Computed values

crystal, space group, method, conventional cell volume [Å³], number of formula units Z, volume per atom [Å³]
SiO2, P6522, PBE, 331.4, 6, 18.41